First-principles data

MACE-MPA-0 (machine-learned potential) predicts that trigonal Sn<sub>3</sub>Ag<sub>2</sub>Ni in P3m1, No. 156 has a cell volume (6 atoms) of 130.1 Å³ and a volume per atom of 21.69 Å³. r2SCAN meta-GGA predicts that D022 Al<sub>3</sub>Ti in I4/mmm, No. 139 has a volume of the unit cell (Z = 2) of 125.2 Å³. DFT (PBEsol) predicts that FeSi-type CoGe has a unit cell volume (Z = 4) of 95.34 Å³ and a volume per atom of 11.92 Å³. r2SCAN meta-GGA gives tetragonal ZnPt<sub>2</sub>Ta in P4/mmm, No. 123 a unit cell volume of 60.64 Å³ and a number of atoms in the cell of 4. r2SCAN+rVV10 predicts that monoclinic MnCd<sub>2</sub>Ag<sub>8</sub>CaGe<sub>4</sub>Te<sub>8</sub>Se<sub>8</sub> in C2, No. 5 has a unit cell volume of 1839 Å³ and a number of formula units Z of 2. r2SCAN+U gives monoclinic VMn<sub>2</sub>O<sub>5</sub> in C2/c, No. 15 a cell volume (Z = 4) of 393.9 Å³ and a volume per atom of 12.31 Å³. DFT-LDA gives GeBi2Sb2Se7 in P-3m1 a unit cell volume (Z = 1) of 308.1 Å³ and a volume per atom of 25.68 Å³. r2SCAN+rVV10 predicts that tetragonal TaCu<sub>2</sub>LiTe<sub>4</sub> in P-42m, No. 111 has a cell volume of 224.2 Å³ and a number of formula units Z of 1. rev-vdW-DF2 predicts that hexagonal WTaTe<sub>4</sub> in P-6m2, No. 187 has a unit-cell volume (Z = 1) of 158.9 Å³. SevenNet-l3i5+D3(BJ) (machine-learned potential) predicts that monoclinic MoWS<sub>2</sub>Se<sub>2</sub> in Pm, No. 6 has a unit cell volume of 109.5 Å³ and a number of formula units Z of 1. r2SCAN+D4 gives C4O2S4 in P21/c a unit cell volume (20 atoms) of 331.0 Å³. DFT (PBEsol) predicts that tetragonal Sn<sub>2</sub>BiKO<sub>6</sub> in P4/mmm, No. 123 has a volume of the conventional unit cell (Z = 1) of 133.3 Å³ and a volume per atom of 13.33 Å³.